1. K5CuO4 (P21/c), (10-1) surface: r2SCAN+U surface energy 0.46 J/m²
2. magnesium hafnium nitride (MgHfN2) (R-3m, no. 166), (21-34) face, outermost layer MgHfN2, subsurface MgHfN2: DFT-r2SCAN surface energy 2.08 J/m²
3. infinite-layer NiNdO2(001) surface: DFT-r2SCAN surface energy 1.26 J/m²
4. In2BaGe6As2(0001) surface (R-3m, no. 166): DFT-r2SCAN surface energy 0.86 J/m²
5. calcium cadmium zinc selenide (CaCdZn2Se4) (I-42m, no. 121), (110) face: r2SCAN+rVV10 surface energy 0.50 J/m²
6. zirconium titanium zinc nitride (ZrTiZnN) (Cmcm, no. 63), (010) face: DFT-r2SCAN surface energy 1.73 J/m²
7. A15 BiNb3(100) surface, outermost layer a half-occupied layer of Nb, subsurface Nb2Bi: DFT-r2SCAN surface energy 1.87 J/m²
8. VSrHTeO6(100) surface (P21/c, no. 14), outermost layer O, subsurface VO: DFT-r2SCAN surface energy 0.40 J/m²
9. Fe4Co5Ge (C2/m), (001) surface: DFT-r2SCAN surface energy 2.46 J/m²
10. ordered RbBr0.5Cl2.5(110) surface (P21/m, no. 11): r2SCAN+rVV10 surface energy 0.23 J/m²
11. BaW2O6 (C2/m), (11-1) surface: DFT-r2SCAN surface energy 0.50 J/m²
12. scandium technetium carbide (Sc2Tc2C3) (C2/m, no. 12), (31-1) face: DFT-r2SCAN surface energy 1.59 J/m²
13. molybdenum aluminum silicide (Mo3Al4Si2) (C2, no. 5), (11-2) face: DFT-r2SCAN surface energy 2.12 J/m²
14. intermetallic IrCoAl2(110) surface (P4/mmm, no. 123), 10.3 Å film: DFT-r2SCAN surface energy 2.26 J/m²
15. BaAu4Al4 (I4/m), (121) surface: DFT-r2SCAN surface energy 1.04 J/m²
16. rhodium copper zinc antimonide (RhCuZn2Sb2) (I-42d, no. 122), (114) face: r2SCAN+rVV10 surface energy 1.14 J/m²
17. La5Sb4Te(001) surface (Immm, no. 71): DFT-r2SCAN surface energy 0.73 J/m²
18. lutetium palladium zirconium nitride (Lu5Pd4Zr10N20) (C2/m, no. 12), (112) face: DFT-r2SCAN surface energy 1.54 J/m²
19. intermetallic NbPd(100) surface (C2/m, no. 12), 4.5 Å film: DFT-HSE06 (remark: doubtful: it includes the strain energy of another functional's geometry) surface energy 1.83 J/m²
20. Zr3GeO(131) surface (Cmcm, no. 63): DFT-r2SCAN surface energy 1.68 J/m²
21. magnesium copper arsenide (MgCuAs) (P63mc, no. 186), (10-10) face, 17.7 Å film: DFT (LDA) (remark: doubtful: it includes the strain energy of another functional's geometry) surface energy 1.29 J/m²
22. Pd5In2Ge (Pbam), (100) surface, 11.2 Å film: DFT-PBEsol surface energy 1.15 J/m²
23. lanthanum beryllium aluminum oxide (La2BeAl2O7) (P-421m, no. 113), (211) face: DFT-r2SCAN surface energy 1.32 J/m²
24. chalcopyrite SnBeAs2(116) surface: r2SCAN+rVV10 surface energy 1.04 J/m²
25. intermetallic YMgPd(10-10) surface (P-62m, no. 189), outermost layer Y, subsurface Pd: DFT-r2SCAN surface energy 1.22 J/m²
26. lithium neptunium antimonide (LiNpSb2) (P4/nmm, no. 129), (001) face: DFT-r2SCAN surface energy 0.84 J/m²
27. intermetallic Mn2CoIn(010) surface (Imm2, no. 44): DFT-r2SCAN surface energy 1.38 J/m²
28. intermetallic Ca2Ag(100) surface (I4/mmm, no. 139), 7.3 Å film: DFT-r2SCAN surface energy 0.74 J/m²
29. intermetallic La2IrGa10(101) surface (I4/mmm, no. 139), outermost layer Ga, subsurface Ga, Ga, Ga and La: DFT-r2SCAN surface energy 1.01 J/m²
30. tantalum vanadium carbide (TaV5C3) (C2/m, no. 12), (111) face: DFT-r2SCAN surface energy 2.84 J/m²
31. W2B (tungsten hemiboride) (I4/mcm, no. 140), (312) face: DFT-r2SCAN surface energy 3.50 J/m²
32. intermetallic TaCo5(120) surface (Pmmn, no. 59): DFT-r2SCAN surface energy 2.63 J/m²